Simulation summary

## ThNbB$_4$ (Cmmm)
r2SCAN results
net magnetic moment per formula unit: 0.00 μB

## Heusler Co$_2$TiSi
AM05 results
net magnetic moment per formula unit: 1.83 μB

## Nb5Al2C3 (R-3m)
optB88-vdW results
net magnetic moment per formula unit: 0.00 μB

## KAgReBrCl$_5$ (P1)
r2SCANh results
remark: another spin order may be lower
net magnetic moment per formula unit: 3.00 μB